Computed values

Nb4VGe3 (I4/mcm), (100) surface plane, 10.0 Å film by HSE06 hybrid DFT -> mean density of states in a window of roughly ±0.2 eV centred on EF 0.574 states/eV per atom
TiTaSnS6 (Cm), on the lattice of HfTaSnS6 by r2SCAN+rVV10 -> mean density of states in a window of roughly ±0.2 eV centred on EF 0.300 states/eV per atom
ZrAl2Ga (I4/mmm) by DFT (PBEsol) -> mean density of states in a window of roughly ±0.2 eV centred on EF 0.310 states/eV per atom, Fermi velocity averaged over the Fermi surface 6.672 10⁵ m/s, Hill-averaged shear modulus GH 83.65 GPa, aggregate Young's modulus Y (VRH) 200.3 GPa, single-crystal elastic constant C11 193.9 GPa, single-crystal elastic constant C12 107.2 GPa
HfTaWMo (Cmm2) by r2SCAN meta-GGA -> mean density of states in a window of roughly ±0.2 eV centred on EF 0.945 states/eV per atom, Fermi velocity averaged over the Fermi surface 4.490 10⁵ m/s, direction-averaged ωp 6.580 eV, direction-averaged ρλ 7.047 10⁻¹⁶ Ω m²
VNi5 (Cmmm) by WC -> mean density of states in a window of roughly ±0.2 eV centred on EF 1.081 states/eV per atom
Ti3Si5Ge (C2) by GAM -> mean density of states in a window of roughly ±0.2 eV centred on EF 0.403 states/eV per atom
Lu4SnTe4 (C2/m) by r2SCAN meta-GGA -> mean density of states in a window of roughly ±0.2 eV centred on EF 0.066 states/eV per atom
Y2Ag2Ga (Cmmm), on the lattice of Y2Cu2Ga by TM -> mean density of states in a window of roughly ±0.2 eV centred on EF 0.627 states/eV per atom
BaMgPt2Al (I-4m2) by HSE06 hybrid DFT -> mean density of states in a window of roughly ±0.2 eV centred on EF 0.374 states/eV per atom
Ti3Co2Cu (P4/mmm), +1.5% shear strain between [001] and [100] by HSEsol -> mean density of states in a window of roughly ±0.2 eV centred on EF 0.844 states/eV per atom, E_strain 0.496 meV atom⁻¹, τ_shear 0.796 GPa
TaBAsO (P4/nmm) by vdW-DF-cx -> mean density of states in a window of roughly ±0.2 eV centred on EF 0.483 states/eV per atom
Ti4O5 (I4/m), +3% uniaxial strain along [001], other dimensions held by r2SCAN meta-GGA -> mean density of states in a window of roughly ±0.2 eV centred on EF 0.405 states/eV per atom, E_strain 12.67 meV atom⁻¹, tension-positive uniaxial stress 12.87 GPa
TiSnS2Se2 (C2/m) by vdW-DF -> mean density of states in a window of roughly ±0.2 eV centred on EF 0.226 states/eV per atom
Ca2Rh3Zn (R-3m) by SOGGA -> mean density of states in a window of roughly ±0.2 eV centred on EF 0.910 states/eV per atom
dimanganese boride (I4/mcm), (100) surface plane, 10.0 Å film by optB86b-vdW (remark: doubtful) -> mean density of states in a window of roughly ±0.2 eV centred on EF 0.874 states/eV per atom, degree of spin polarisation around EF -13.58 %, largest local magnetic moment (spin contribution) 2.704 Bohr magnetons
Mn2Pd4InSb (R-3m) by HSE06 hybrid DFT -> mean density of states in a window of roughly ±0.2 eV centred on EF 0.304 states/eV per atom, degree of spin polarisation around EF -11.07 %, largest local magnetic moment (spin contribution) 4.497 Bohr magnetons
Zr2MoPd (P4/mmm) by LDA (VWN) -> mean density of states in a window of roughly ±0.2 eV centred on EF 0.666 states/eV per atom, Fermi velocity averaged over the Fermi surface 3.667 10⁵ m/s
UAsTe (I4/mmm) by PBEsol+SOC (remark: doubtful) -> mean density of states in a window of roughly ±0.2 eV centred on EF 1.863 states/eV per atom, largest local magnetic moment (spin contribution) 1.405 Bohr magnetons, largest orbital moment magnitude on any atom 2.148 Bohr magnetons [experiment: ordered moment = 1.29 μB (for U, neutron diffraction)]
CaHfPt2 (P4/mmm), on the lattice of CaHfNi2 by DFT-LDA -> mean density of states in a window of roughly ±0.2 eV centred on EF 0.500 states/eV per atom, Fermi velocity averaged over the Fermi surface 6.249 10⁵ m/s
VWO5 (Amm2) by optB86b-vdW+SOC -> mean density of states in a window of roughly ±0.2 eV centred on EF 0.351 states/eV per atom, largest local magnetic moment (spin contribution) 0.819 Bohr magnetons, largest orbital moment magnitude on any atom 0.025 Bohr magnetons
NbRuP (Pnma), (010) surface plane, 5.6 Å film by HSE06 hybrid DFT -> mean density of states in a window of roughly ±0.2 eV centred on EF 0.373 states/eV per atom
VZrCN (R3m), -0.5% uniaxial strain along [0001] by DFT-LDA -> mean density of states in a window of roughly ±0.2 eV centred on EF 0.462 states/eV per atom, Fermi velocity averaged over the Fermi surface 3.922 10⁵ m/s
GeBiS (C2/m), on the lattice of GeSbS by rev-vdW-DF2 -> mean density of states in a window of roughly ±0.2 eV centred on EF 0.178 states/eV per atom
Lu2N (R-3m), on the lattice of Y2N by MVS -> mean density of states in a window of roughly ±0.2 eV centred on EF 0.741 states/eV per atom